{"compound": "trigonal TaNiP8", "space_group": "P-31c, #163", "method": "r²SCAN", "real dielectric function ε1(633 nm)": 3.3, "imaginary permittivity ε″ at 633 nm": 19}
{"compound": "orthorhombic CaAu4Ge", "space_group": "Pmma, #51", "method": "r²SCAN", "real dielectric function ε1(633 nm)": -2.7, "imaginary permittivity ε″ at 633 nm": 18}
{"compound": "hexagonal MgAu4Al2", "space_group": "P63/mmc, #194", "method": "r²SCAN", "real dielectric function ε1(633 nm)": -25, "imaginary permittivity ε″ at 633 nm": 32}
{"compound": "cubic Ba2Au6GaSi", "space_group": "Fm-3m, #225", "method": "r²SCAN", "real dielectric function ε1(633 nm)": -3.2, "imaginary permittivity ε″ at 633 nm": 5.8}